First-principles data

Within r2SCAN, Al2N4O2Ti3 [R-3m] is found to have a cell volume (hexagonal axes) of 335.9 Å³ and a number of formula units Z of 3.
Within r²SCAN+D3(BJ)-ATM, NbSe6Sn2 [C2/m] is found to have a cell volume of 461.7 Å³ and a number of atoms in the cell of 18.